DFT-PBEsol run on CuPt-ordered InGaSb2 finished: volume of the conventional unit cell (hexagonal axes) = 379.2 Å³, number of formula units Z = 3, volume per atom = 31.60 Å³
DFT (r2SCAN) run on ordered Hf0.5Zr0.5AuGa in P-6m2, hexagonal finished: cell volume = 110.0 Å³, number of atoms in the cell = 6, volume per atom = 18.34 Å³
DFT (r2SCAN) run on CaTiNb2N5 in Cmcm, orthorhombic finished: unit cell volume (Z = 4) = 410.0 Å³
r2SCAN+rVV10 run on Cs2TcI5Cl in I4mm, tetragonal finished: cell volume V = 713.7 Å³, number of atoms in the cell = 18
B3LYP run on LuSi in Cmcm finished: unit-cell volume = 165.0 Å³, number of atoms in the cell = 8
DFT (r2SCAN) run on Zr3Al3C5 in P6_3/mmc, hexagonal finished: cell volume = 268.2 Å³, number of formula units Z = 2
DFT (r2SCAN) run on Ba2MgRhO6 in Fm-3m, cubic (remark: not the ground state) finished: unit cell volume (Z = 4) = 523.6 Å³, volume per atom = 13.09 Å³
DFT-PBEsol run on La2Se3 (lanthanum sesquiselenide) in Pnma, orthorhombic finished: conventional cell volume = 541.8 Å³, number of atoms in the cell = 20
SCAN run on Ag2Ga3 in P-3m1, trigonal finished: cell volume (5 atoms) = 91.68 Å³, volume per atom = 18.34 Å³
DFT-PBEsol run on SbSe2F in Amm2, orthorhombic finished: volume of the unit cell = 532.8 Å³, number of atoms in the cell = 16
r2SCAN+rVV10 run on Sc5Sb4Se in Immm, orthorhombic finished: unit-cell volume (Z = 2) = 483.2 Å³
DFT (r2SCAN) run on LaAu2ZnSn in F222 finished: unit cell volume = 450.2 Å³, number of formula units Z = 4
hybrid DFT (HSE06) run on In2Al5P5Sb2 in R3m, rhombohedral finished: volume of the unit cell (hexagonal axes) = 1021 Å³, number of atoms in the cell = 42
r2SCAN+rVV10 run on NbW2S6 in Cm finished: unit-cell volume = 331.7 Å³, number of atoms in the cell = 18
DFT (r2SCAN) run on YMo2N3 in C2/m finished: conventional cell volume (Z = 12) = 890.6 Å³
HSE12 run on LaCo2Ge2 in I4/mmm, tetragonal finished: volume of the conventional unit cell (10 atoms) = 167.1 Å³, volume per atom = 16.71 Å³